Crystal  Space group  experiment  Functional  E<sub>f</sub> [eV per atom]
indium chromium tin selenide (InCrSn<sub>2</sub>Se<sub>6</sub>)  P-31m  -  r2SCAN+rVV10  -0.5
Ta<sub>2</sub>Co<sub>3</sub>Ir intermetallic  P-3m1  -  DFT (PBE)  -0.3
cesium palladium selenide (Cs<sub>2</sub>Pd<sub>3</sub>Se<sub>5</sub>)  P-6m2  -  HSEsol  -0.8
BiMn2O2(PO4)  Cmcm  -  r2SCAN+U  -2.1
NbTaMo intermetallic  I4mm  -  DFT (PBEsol)  -0.1
avogadrite (potassium borofluoride)  Pnma  formation enthalpy = -3.2546 eV/atom (orthorhombic, 298 K)  r2SCAN+rVV10  -3.3
cesium yttrium cadmium selenide (CsYCdSe<sub>3</sub>)  Cmcm  -  r2SCAN+rVV10  -1.6
tantalum vanadium carbide (TaVC<sub>2</sub>)  R-3m  -  PET-OMat-S (machine-learned potential)  -0.5
cesium thallium fluoride (Cs<sub>2</sub>TlF<sub>5</sub>)  C2/m  -  r2SCAN meta-GGA  -2.6
epsilon-bismuth sesquioxide  -  Bi2O3 (P21/c): formation enthalpy = -573.9 kJ/mol  r2SCAN meta-GGA  -1.3
PaSiTe  I4/mmm  -  r2SCAN+rVV10  -0.8
CuTaF6  Fm-3m  -  r2SCAN meta-GGA  -2.9